We ran r²SCAN+rVV10 on amorphous B–N (60 at.% B and 40 at.% N, ρ = 2.316 g/cm³) (remark: a learned potential made the glass) and found that its minimum thermal conductivity κ$_{min}$ at 300 K from the Cahill model is 1.8 W/(m·K), its Cahill minimum lattice thermal conductivity κ$_{min}$ at high temperature is 3.1 W/(m·K), its longitudinal sound speed c$_{L}$ is 11.1 km s⁻¹ and its shear-wave velocity V$_{S}$ is 6.30 km s⁻¹. When amorphous Zr$_{0.54}$La$_{0.31}$Hf$_{0.15}$O$_{1.85}$ is calculated with r²SCAN+rVV10 (remark: a learned potential made the glass), the minimum thermal conductivity κ$_{min}$ at 300 K from the Cahill model is 0.90 W/(m·K), the Cahill minimum lattice thermal conductivity κ$_{min}$ at high temperature is 1.0 W/(m·K), the longitudinal sound speed c$_{L}$ is 5.20 km s⁻¹ and the shear-wave velocity V$_{S}$ is 2.64 km s⁻¹. When amorphous hafnium silicon oxynitride (Si/(Hf+Si) = 0.23, N/(N+O) = 0.29) is calculated with r²SCAN+rVV10 (remark: a learned potential made the glass), the minimum thermal conductivity κ$_{min}$ at 300 K from the Cahill model is 0.93 W/(m·K), the Cahill minimum lattice thermal conductivity κ$_{min}$ at high temperature is 1.0 W/(m·K), the longitudinal sound speed c$_{L}$ is 4.82 km s⁻¹ and the shear-wave velocity V$_{S}$ is 2.55 km s⁻¹. We ran r²SCAN+rVV10 on amorphous Ba$_{0.37}$Zr$_{0.32}$La$_{0.31}$O$_{1.48}$ (remark: a learned potential made the glass) and found that its minimum thermal conductivity κ$_{min}$ at 300 K from the Cahill model is 0.65 W/(m·K), its Cahill minimum lattice thermal conductivity κ$_{min}$ at high temperature is 0.70 W/(m·K), its longitudinal sound speed c$_{L}$ is 4.21 km s⁻¹ and its shear-wave velocity V$_{S}$ is 2.12 km s⁻¹.